DFT results

| crystal | space group | method | remark | energy of mixing from RbI and RbCl in the P63/mmc structure [meV/atom] |
|---|---|---|---|---|
| ordered RbI0.5Cl0.5 | #38 | optB88-vdW | doubtful: it includes the strain energy of another functional's geometry | 25.32 |